Simulation summary

Formula  Space group  Case  Functional  Remark  Result
SbF₅  C2/c, monoclinic  electrons  HSE06+SOC  -  Seebeck coefficient (1e+18 cm⁻³ doping, 300 K) -468 μV K⁻¹; Seebeck coefficient (1e+19 cm⁻³ doping, 300 K) -274 μV K⁻¹; Seebeck coefficient (1e+20 cm⁻³ doping, 300 K) -106 μV K⁻¹; Seebeck coefficient (1e+21 cm⁻³ doping, 300 K) -28 μV K⁻¹
LiBaSb  P6₃/mmc, hexagonal  electrons  HSE06+SOC  -  Seebeck coefficient (1e+18 cm⁻³ doping, 300 K) -500 μV K⁻¹; Seebeck coefficient (1e+19 cm⁻³ doping, 300 K) -305 μV K⁻¹; Seebeck coefficient (1e+20 cm⁻³ doping, 300 K) -130 μV K⁻¹; Seebeck coefficient (1e+21 cm⁻³ doping, 300 K) -42 μV K⁻¹
ordered Mg₀.₅Cd₀.₅Se  P4̄m2, tetragonal  holes  HSE06+SOC  -  Seebeck coefficient (1e+18 cm⁻³ doping, 300 K) 524 μV K⁻¹; Seebeck coefficient (1e+19 cm⁻³ doping, 300 K) 333 μV K⁻¹; Seebeck coefficient (1e+20 cm⁻³ doping, 300 K) 168 μV K⁻¹; Seebeck coefficient (1e+21 cm⁻³ doping, 300 K) 58 μV K⁻¹
ordered Ba₀.₅Sr₁.₅Si  Pmc2₁, orthorhombic  electrons  r²SCAN+SOC  The undoped crystal's own electrons and holes change the coefficient by 10 μV/K or more up to 10¹⁸ per cm³ at 600 K and up to 10¹⁹ at 900 K, and the second set's often at heavier doping and lower temperature too. Those values hang on the gap, and on giving electrons and holes the same relaxation time. r2SCAN usually makes a gap too narrow. HSE06 gives these bands a gap of 0.56 eV  Seebeck coefficient (1e+18 cm⁻³ doping, 300 K) -326 μV K⁻¹; Seebeck coefficient (1e+19 cm⁻³ doping, 300 K) -149 μV K⁻¹; Seebeck coefficient (1e+20 cm⁻³ doping, 300 K) -46 μV K⁻¹
Bi2MgSe4  R-3m  holes  HSE06+SOC  -  Seebeck coefficient (1e+18 cm⁻³ doping, 300 K) 360 μV K⁻¹; Seebeck coefficient (1e+19 cm⁻³ doping, 300 K) 180 μV K⁻¹; Seebeck coefficient (1e+20 cm⁻³ doping, 300 K) 71 μV K⁻¹; Seebeck coefficient (1e+21 cm⁻³ doping, 300 K) 18 μV K⁻¹
BaSeO3  P21/m  electrons  HSE06+SOC  -  Seebeck coefficient (1e+18 cm⁻³ doping, 300 K) -586 μV K⁻¹; Seebeck coefficient (1e+19 cm⁻³ doping, 300 K) -389 μV K⁻¹; Seebeck coefficient (1e+20 cm⁻³ doping, 300 K) -204 μV K⁻¹; Seebeck coefficient (1e+21 cm⁻³ doping, 300 K) -78 μV K⁻¹
La₅AgSe₈  I4̄, tetragonal  electrons  HSE06+SOC  -  Seebeck coefficient (1e+18 cm⁻³ doping, 300 K) -438 μV K⁻¹; Seebeck coefficient (1e+19 cm⁻³ doping, 300 K) -246 μV K⁻¹; Seebeck coefficient (1e+20 cm⁻³ doping, 300 K) -89 μV K⁻¹; Seebeck coefficient (1e+21 cm⁻³ doping, 300 K) -47 μV K⁻¹
Zr₃Pd₄Bi₂Sb₂  I4̄2m, tetragonal  holes  r²SCAN+SOC  The undoped crystal's own electrons and holes change the coefficient by 10 μV/K or more up to 10¹⁸ per cm³ at 600 K and up to 10¹⁹ at 900 K, and the second set's often at heavier doping and lower temperature too. Those values, of which some even have their sign reversed, hang on the gap, and on giving electrons and holes the same relaxation time. HSE06 gives these bands a gap of 0.78 eV  Seebeck coefficient (1e+18 cm⁻³ doping, 300 K) 591 μV K⁻¹; Seebeck coefficient (1e+19 cm⁻³ doping, 300 K) 394 μV K⁻¹; Seebeck coefficient (1e+20 cm⁻³ doping, 300 K) 207 μV K⁻¹; Seebeck coefficient (1e+21 cm⁻³ doping, 300 K) 75 μV K⁻¹
ScAlCO  P6₃mc, hexagonal  electrons  r²SCAN+SOC  -  Seebeck coefficient (1e+18 cm⁻³ doping, 300 K) -584 μV K⁻¹; Seebeck coefficient (1e+19 cm⁻³ doping, 300 K) -386 μV K⁻¹; Seebeck coefficient (1e+20 cm⁻³ doping, 300 K) -199 μV K⁻¹; Seebeck coefficient (1e+21 cm⁻³ doping, 300 K) -70 μV K⁻¹
hexagonal BaBr₂  -  holes  HSE06+SOC  -  Seebeck coefficient (1e+18 cm⁻³ doping, 300 K) 639 μV K⁻¹; Seebeck coefficient (1e+19 cm⁻³ doping, 300 K) 441 μV K⁻¹; Seebeck coefficient (1e+20 cm⁻³ doping, 300 K) 248 μV K⁻¹; Seebeck coefficient (1e+21 cm⁻³ doping, 300 K) 86 μV K⁻¹
ordered Hg₀.₁₂₅Cd₀.₈₇₅Te  F4̄3m, cubic  holes  HSE06+SOC  -  Seebeck coefficient (1e+18 cm⁻³ doping, 300 K) 458 μV K⁻¹; Seebeck coefficient (1e+19 cm⁻³ doping, 300 K) 264 μV K⁻¹; Seebeck coefficient (1e+20 cm⁻³ doping, 300 K) 101 μV K⁻¹; Seebeck coefficient (1e+21 cm⁻³ doping, 300 K) 27 μV K⁻¹
α'-Sr2SiO4  Pnma  holes  r²SCAN+SOC  -  Seebeck coefficient (1e+18 cm⁻³ doping, 300 K) 654 μV K⁻¹; Seebeck coefficient (1e+19 cm⁻³ doping, 300 K) 456 μV K⁻¹; Seebeck coefficient (1e+20 cm⁻³ doping, 300 K) 269 μV K⁻¹; Seebeck coefficient (1e+21 cm⁻³ doping, 300 K) 129 μV K⁻¹
ilmenite-type TlSbO₃  R3̄, rhombohedral  holes  HSE06+SOC  -  Seebeck coefficient (1e+18 cm⁻³ doping, 300 K) 452 μV K⁻¹; Seebeck coefficient (1e+19 cm⁻³ doping, 300 K) 259 μV K⁻¹; Seebeck coefficient (1e+20 cm⁻³ doping, 300 K) 97 μV K⁻¹; Seebeck coefficient (1e+21 cm⁻³ doping, 300 K) 38 μV K⁻¹
ZrBr  R3̄m, rhombohedral  holes  r²SCAN+SOC  The undoped crystal's own electrons and holes change the coefficient by 10 μV/K or more up to 10²⁰ per cm³ at 300 K, up to 10²⁰ at 600 K and up to 10²⁰ at 900 K, and the second set's often at heavier doping and lower temperature too. Those values, of which some even have their sign reversed, hang on the gap, and on giving electrons and holes the same relaxation time. r2SCAN usually makes a gap too narrow. HSE06 gives these bands a gap of 0.13 eV  Seebeck coefficient (1e+18 cm⁻³ doping, 300 K) 9 μV K⁻¹; Seebeck coefficient (1e+19 cm⁻³ doping, 300 K) 16 μV K⁻¹; Seebeck coefficient (1e+20 cm⁻³ doping, 300 K) 60 μV K⁻¹; Seebeck coefficient (1e+21 cm⁻³ doping, 300 K) 15 μV K⁻¹
rosenhahnite (Ca₃Si₃O₈(OH)₂)  -  holes  HSE06+SOC  The holes are so heavy that they may hop rather than move in bands, which the calculation assumes  Seebeck coefficient (1e+18 cm⁻³ doping, 300 K) 678 μV K⁻¹; Seebeck coefficient (1e+19 cm⁻³ doping, 300 K) 480 μV K⁻¹; Seebeck coefficient (1e+20 cm⁻³ doping, 300 K) 281 μV K⁻¹; Seebeck coefficient (1e+21 cm⁻³ doping, 300 K) 82 μV K⁻¹
Bi₂ZnF₈  C2/m, monoclinic  electrons  r²SCAN+SOC  -  Seebeck coefficient (1e+18 cm⁻³ doping, 300 K) -665 μV K⁻¹; Seebeck coefficient (1e+19 cm⁻³ doping, 300 K) -467 μV K⁻¹; Seebeck coefficient (1e+20 cm⁻³ doping, 300 K) -270 μV K⁻¹; Seebeck coefficient (1e+21 cm⁻³ doping, 300 K) -89 μV K⁻¹